Calculated properties

At the hybrid DFT (HSE06) level, RuHCl6 (space group C2/m) shows a calculated least direct gap of 1.59 eV. According to DFT (PBEsol), cubic Co4GaSe8(001) (space group F-43m, cubic) (t_film = 10.0 Å) has a work function of 5.04 eV. According to DFT (r2SCAN), Tm2Ru2O7 (space group Fd-3m) (remark: 4f levels left out) has a calculated band gap of 0.12 eV. At the hybrid DFT (HSE06) level, hexagonal V2GaC (space group P63/mmc, hexagonal) (-1% (0001) biaxial strain) shows a density of states within about 0.2 eV of the Fermi level of 0.416 states/eV per atom, an energy relative to the unstrained cell of 2.988 meV/atom and a mean in-plane stress, positive in tension of -3.891 GPa. According to DFT (r2SCAN), monoclinic KGa2VO6 (space group C2/c, monoclinic) has a distance to the next valence band of 0.00 eV. At the DFT (r2SCAN) level, orthorhombic Mn2Rh3Pt3 (space group Pmmm, orthorhombic) shows a net moment of 0.00 μB/atom. According to r2SCAN+rVV10, orthorhombic tantalum oxytrifluoride (space group Cmcm, orthorhombic) (calculated at 600 K) has a frequency below which heat is carried in 100 nm grains (50%) of 90 cm-1 and a frequency below which heat is carried in 100 nm grains (90%) of 790 cm-1. According to DFT (r2SCAN), tetragonal Mg2Zr2Zn (space group I4/mmm, tetragonal) has an electrons per atom (filled shells, Zr 4d) of 3.5, a band centre from the Fermi level (filled shells, Zr 4d) of -1.34 eV, an electrons per atom (filled shells, Zn 3d) of 9.9 and a band centre from the Fermi level (filled shells, Zn 3d) of -7.17 eV. According to DFT (r2SCAN), CdZn2In2O6 (space group R3m) (-1.5% biaxial strain in the (11-20) plane) has a lowest optical phonon at the zone centre (negative if imaginary) of 39.47 cm⁻¹. At the DFT (r2SCAN) level, MgCo5Zn7 (space group Imm2) shows a field gradient Vzz (Mg) of 0.44 ×10²¹ V/m², a field gradient's asymmetry (Mg) of 0.56, a quadrupole coupling size (Mg) of 2.10 MHz and a highest NQR line (Mg) of 0.597 MHz. At the r2SCAN+rVV10 level, Ba2ZnBiP (space group P21/m) (at 300 K) shows a median free path (heat carriers) of 23 nm, a median speed (heat carriers) of 1.5 km/s and a median lifetime (heat carriers) of 14 ps. According to r2SCAN+rVV10 with HSE06 band edges, the point defect Sb_Se in delta-gallium selenide (space group P63mc, hexagonal) (2b site (1/3, 2/3, 0.61)) has a unpaired electrons (charge 0) of 1 and a unpaired electrons (charge -1) of 0.00. According to DFT (r2SCAN), tetragonal Zr2NbRu5Si2 (space group P4/mbm, tetragonal) has a mean Bader charge (Zr) of 1.74 e, a mean Bader charge (Nb) of 1.24 e, a mean Bader charge (Ru) of -1.15 e and a mean Bader charge (Si) of 0.52 e. According to r2SCAN+U, tetragonal Rb4NpO5 (space group I4, tetragonal) has a field gradient Vzz (Rb) of 7.88 ×10²¹ V/m², a field gradient's asymmetry (Rb) of 0.71, a quadrupole coupling size (Rb) of 25.4 MHz and a highest NQR line (Rb) of 13.7 MHz. At the r2SCAN+rVV10 with HSE06 band edges level, the point defect Sr_Ag in tetragonal AgInGeTe4 (space group I-4, tetragonal) (under the most favorable growth conditions for the defect) (remark: further charges may be stable) shows a formation energy with Fermi level at valence band top (charge +1) of 1.07 eV and a formation energy with Fermi level at valence band top (charge 0) of 2.38 eV. At the DFT (r2SCAN) level, orthorhombic Y3GaO (space group Cmcm, orthorhombic) shows a resistivity times mean free path along worst axis of 279 ×10⁻¹⁶ Ω m². According to DFT (r2SCAN), tetragonal HfZr2InN (space group P4/mmm, tetragonal) has a reflectance (450 nm) of 58 %, a reflectance (550 nm) of 52 %, a reflectance (633 nm) of 44 % and a reflectance (650 nm) of 43 %. At the the study of a defect (r2SCAN, along one configuration coordinate) level, In on Sn's site in rutile SnO2 (space group P42/mnm) shows a width of the defect's emission band at half its height, at 300 K of 0.62 eV and a defect's Huang-Rhys factor of 20.6. At the DFT (r2SCAN) level, x-dicalcium silicate shows a highest polar longitudinal frequency of 1021 cm-1. According to r2SCAN+SOC, tetragonal NiRhAs (space group P4/nmm, tetragonal) (remark: The undoped crystal's own electrons and holes change the coefficient by 10 μV/K or more up to 10²¹ per cm³ at 300 K, up to 10²¹ at 600 K and up to 10²¹ at 900 K, and the second set's often at heavier doping and lower temperature too. Those values, of which some even have their sign reversed, hang on the overlap, and on giving electrons and holes the same relaxation time. r2SCAN can close a real gap. HSE06 gives these bands no gap) has a undoped conductivity over relaxation time (300 K) of 220 ×10¹⁸ per Ω m s, a undoped conductivity over relaxation time (600 K) of 220 ×10¹⁸ per Ω m s and a undoped conductivity over relaxation time (900 K) of 220 ×10¹⁸ per Ω m s. According to r2SCAN+U, triclinic YNiNbO5 (space group P-1, triclinic) (remark: the magnetic order is undecided) has a largest atomic moment of 1.67 μB, a magnetisation of 0.12 T and a lead of parallel spins over the best other order of -28 meV per magnetic atom. According to DFT (r2SCAN), cubic ytterbium (space group Fm-3m, cubic) has a reflectance (450 nm) of 58 %, a reflectance (550 nm) of 60 %, a reflectance (633 nm) of 58 % and a reflectance (650 nm) of 57 %. According to r2SCAN+SOC, electrons in Nb2Ru3Sn2 (space group R3m) (remark: The undoped crystal's own electrons and holes change the coefficient by 10 μV/K or more up to 10¹⁸ per cm³ at 300 K, up to 10¹⁹ at 600 K and up to 10²⁰ at 900 K, and the second set's often at heavier doping and lower temperature too. Those values hang on the gap, and on giving electrons and holes the same relaxation time. HSE06 gives these bands a gap of 0.69 eV) has a Seebeck coefficient at 600 K (doping 1e+18 per cm³) of -142 μV/K, a Seebeck coefficient at 600 K (doping 1e+19 per cm³) of -248 μV/K, a Seebeck coefficient at 600 K (doping 1e+20 per cm³) of -157 μV/K and a Seebeck coefficient at 600 K (doping 1e+21 per cm³) of -42 μV/K. According to r2SCAN shifted to the HSE06 gap, trigonal Rb3AmV2O8 (space group P-3m1, trigonal) has an onset of direct absorption at 1 per μm of 3.21 eV, a calculated onset above band gap of 0.04 eV, an onset of direct absorption at 10 per μm of 3.27 eV, a direct absorption at 589 nm of 0.00 per μm and an efficiency of an ideal solar cell 0.5 μm thick by direct absorption of 1.5 %. At the DFT (r2SCAN) level, LaCu2As2O4Te2 (space group C2/m) shows a permittivity at 633 nm (ε1) of 13 and a permittivity at 633 nm (ε2) of 12. At the HSE06+SOC level, the interface of Al0.25In0.75Sb with In0.875Ga0.125P0.375Sb0.625 on a (001) Al0.25In0.75Sb substrate (remark: a layer has next to no gap) shows an electron barrier from the first layer into the second of -0.494 eV, a hole barrier from the first layer into the second of -0.015 eV, a calculated first layer's gap of 0.529 eV and a calculated second layer's gap of 0.020 eV. According to r2SCAN+rVV10, Ge2SeS (space group P21/m) has a density of 4.77 g/cm³, an energy above competing phases of 30 meV/atom and a cohesive energy of 3.70 eV/atom. In the lab, TiO2 (phase not stated) shows a band gap of 3.0 eV (bulk). At the hybrid DFT (HSE06) level, trigonal titanium dioxide (space group P3221, trigonal) shows a calculated band gap of 5.06 eV. At the DFT (r2SCAN) level, CmSiO4 (space group I41/amd) shows a wavelength (dip in reflectance) of 410 nm and a reflectance (dip in reflectance) of 3 %. At the DFT (r2SCAN) level, SiO2(amorphous)/HfO2(largely crystalline) with a layer of WO_x (remark: a learned potential made the glass) shows an added thickness of 4.416 Å and an energy per cation from its crystalline oxide of 0.203 eV. At the r2SCAN+rVV10 level, monoclinic Cs8In2O7 (space group P21/c, monoclinic) shows a bulk over shear modulus of 2.70, a longitudinal sound speed of 3.11 km/s, a transverse sound speed of 1.55 km/s, a mean sound speed of 1.74 km/s, a Debye temperature of 175 K and a minimum lattice thermal conductivity of 0.40 W/(m K). At the DFT (r2SCAN) level, monoclinic Zn3TeS2 (space group Cc, monoclinic) shows an elastic constant (C46) of -11.5 GPa.